Calculated properties

We ran DFT (LDA) on Ti2NbCoSi4 (space group Pmmm, No. 47) and found that its cell volume is 106.5 Å³ and its number of atoms in the cell is 8.